PdV₂SrSe₈ (P3̄) by DFT (PBEsol) => minimum optical phonon frequency ω_min at the Γ point (imaginary modes negative) 37.22 cm^-1